DFT results

crystal & symmetry & method & result \\
\hline
Cs₃BAs₂ & C2/c & r²SCAN+rVV10 & field gradient Vzz (B) -2.57 ×10²¹ V/m²; field gradient's asymmetry (B) 0.01; quadrupole coupling size (B) 2.53 MHz; highest NQR line (B) 1.26 MHz; field gradient Vzz (As) -3.04 ×10²¹ V/m²; field gradient's asymmetry (As) 0.57 \\
Ba2WN3 & P-1 & r²SCAN & field gradient Vzz (W) -22.1 ×10²¹ V/m²; field gradient's asymmetry (W) 0.73 \\